| formula | method | remark | result | measured |
|---|---|---|---|---|
| tetragonal RbAlF4(001) on top of monoclinic La2SiO5(100) | r2SCAN+rVV10 with HSE06 band edges | - | valence offset (film less substrate) -2.38 eV; conduction offset (film less substrate) 1.04 eV | - |
| orthorhombic Zn2SnO4(010) [spinel (110)] on top of cubic BAs(110) | r2SCAN+rVV10 with HSE06 band edges | - | valence offset (film less substrate) -2.58 eV; conduction offset (film less substrate) -1.52 eV | - |
| tetragonal MgSiAs2(110) on top of tetragonal AgGaS2(110), lattice match 2 | HSE06 hybrid DFT | this method missed its lab check | valence offset (film less substrate) 0.89 eV; conduction offset (film less substrate) 0.36 eV | - |
| cubic GaP(110) on top of cubic GaSb(110) | r2SCAN+rVV10 with HSE06 band edges | - | valence offset (film less substrate) -0.69 eV; conduction offset (film less substrate) 0.91 eV | - |
| orthorhombic Zn2SnO4(011) [spinel (111)] on top of tetragonal MgGeP2(100) | r2SCAN+rVV10 with HSE06 band edges | - | valence offset (film less substrate) -1.04 eV; conduction offset (film less substrate) -0.306 eV | - |
| cubic InSb(100) on top of tetragonal BaHI(001) | r2SCAN+rVV10 with HSE06 band edges | - | valence offset (film less substrate) 1.97 eV; conduction offset (film less substrate) -1.31 eV | - |
| rhombohedral InSe(0001) on top of cubic MgO(100) | r2SCAN+rVV10 with HSE06 band edges | - | valence offset (film less substrate) 0.88 eV; conduction offset (film less substrate) -4.69 eV | - |
| Fm-3m Mg2Si(110) on Fd-3m Si(110), fit 3 | r2SCAN+rVV10 with HSE06 band edges | - | valence offset (film less substrate) 0.169 eV; conduction offset (film less substrate) -0.410 eV | Mg2Si on Si: Schottky barrier for electrons = 0.52 eV (heavily doped n-type, annealed 300 C, contact resistivity versus doping) |
| cubic Ca3BiN(110) on top of tetragonal InGaP2(100) [zincblende (110)] | r2SCAN+rVV10 with HSE06 band edges | - | valence offset (film less substrate) 0.717 eV; conduction offset (film less substrate) -0.355 eV | - |
| orthorhombic K2Se3(110) on top of orthorhombic Cu2MgSiSe4(010) | r2SCAN+rVV10 with HSE06 band edges | - | valence offset (film less substrate) -0.17 eV; conduction offset (film less substrate) -0.80 eV | - |
| orthorhombic OsP2(101) on top of orthorhombic RuP2(101) | r2SCAN+rVV10 with HSE06 band edges | - | valence offset (film less substrate) -0.0802 eV; conduction offset (film less substrate) 0.251 eV | - |
| SiO2(001) [P41212] on top of rhombohedral AlF3(01-12) | r2SCAN+rVV10 with HSE06 band edges | - | valence offset (film less substrate) 2.02 eV; conduction offset (film less substrate) -1.17 eV | - |
| trigonal SnS2(0001) on top of orthorhombic RuSb2(110) | r2SCAN+rVV10 with HSE06 band edges | - | valence offset (film less substrate) -1.39 eV; conduction offset (film less substrate) 0.37 eV | - |
| Fm-3m MgS(100) on R-3c LaAlO3(10-14) | r2SCAN+rVV10 with HSE06 band edges | - | valence offset (film less substrate) 1.87 eV; conduction offset (film less substrate) 0.466 eV | - |
| rhombohedral Ca2Pt3O8(0001) on top of rhombohedral MgPSe3(0001) | r2SCAN+rVV10 with HSE06 band edges | - | valence offset (film less substrate) 1.26 eV; conduction offset (film less substrate) 1.22 eV | - |
| cubic Si(100) on top of tetragonal ZnSiAs2(100), lattice match 2 | HSE06 hybrid DFT | this method missed its lab check | valence offset (film less substrate) -0.33 eV; conduction offset (film less substrate) -0.90 eV | - |
| tetragonal CuGaSe2(110) on top of cubic ZnS(110) | HSE06 hybrid DFT | - | valence offset (film less substrate) 1.33 eV | - |
| P42/mnm TiO2(110) on P-1 In4Sn3O12(01-1) | r2SCAN+rVV10 with HSE06 band edges | - | valence offset (film less substrate) 0.16 eV; conduction offset (film less substrate) 0.76 eV | - |
| Fm-3m SrF2(111) on Pnma PbBi2S4(100) | r2SCAN+rVV10 with HSE06 band edges | - | valence offset (film less substrate) -4.12 eV; conduction offset (film less substrate) 3.67 eV | - |
| monoclinic SrBiO3(010) on top of orthorhombic SrZrO3(001) | r2SCAN+rVV10 with HSE06 band edges | - | valence offset (film less substrate) 1.82 eV; conduction offset (film less substrate) -2.40 eV | - |
| cubic Mg2GeO4(110) on top of cubic MgAl2O4(110) | r2SCAN+rVV10 with HSE06 band edges | - | valence offset (film less substrate) -0.319 eV; conduction offset (film less substrate) -2.34 eV | - |
| tetragonal SnO2(100) on top of monoclinic LuNbO4(110) | r2SCAN+rVV10 with HSE06 band edges | - | valence offset (film less substrate) -0.929 eV; conduction offset (film less substrate) -3.28 eV | - |
| rhombohedral KNdS2(10-14) on top of cubic GaAs(110) | r2SCAN+rVV10 with HSE06 band edges | 4f levels left out | valence offset (film less substrate) -0.973 eV; conduction offset (film less substrate) 0.794 eV | - |
| monoclinic As2S3(010) on top of cubic InP(110) | r2SCAN+rVV10 with HSE06 band edges | - | valence offset (film less substrate) -1.02 eV; conduction offset (film less substrate) 0.30 eV | - |
| tetragonal Ca4P2O(101) on top of orthorhombic SrZrO3(010) | r2SCAN+rVV10 with HSE06 band edges | - | valence offset (film less substrate) 3.55 eV; conduction offset (film less substrate) 0.28 eV | - |
| trigonal BaMg2Bi2(0001) on top of hexagonal MoSe2(0001), lattice match 2 | r2SCAN+rVV10 with HSE06 band edges | - | valence offset (film less substrate) 1.42 eV; conduction offset (film less substrate) 0.592 eV | - |
| trigonal La2O2Se(01-11) on top of rhombohedral Ca2PI(10-14) | r2SCAN+rVV10 with HSE06 band edges | - | valence offset (film less substrate) -0.986 eV; conduction offset (film less substrate) -0.0494 eV | - |
| cubic HgF2(100) on top of cubic MnSe(100) | r2SCAN+rVV10 with HSE06 band edges | - | valence offset (film less substrate) -1.97 eV; conduction offset (film less substrate) -1.68 eV | - |
| Fm-3m ZrO2(111) on R3m InSe(0001) | r2SCAN+rVV10 with HSE06 band edges | - | valence offset (film less substrate) -2.38 eV; conduction offset (film less substrate) 1.49 eV | - |
| Pa-3 RuSe2(100) on P42/mnm GeO2(110) | r2SCAN+rVV10 with HSE06 band edges | - | valence offset (film less substrate) 1.71 eV; conduction offset (film less substrate) -0.810 eV | - |
| cubic AlP(110) on top of cubic ScNiSb(110) | r2SCAN+rVV10 with HSE06 band edges | - | valence offset (film less substrate) -1.36 eV; conduction offset (film less substrate) 0.55 eV | - |
| I-42d AgGaTe2(110) on I-42d AgAlTe2(110) | r2SCAN+rVV10 | not checked against measurements | valence offset (film less substrate) 0.25 eV; conduction offset (film less substrate) -0.72 eV | - |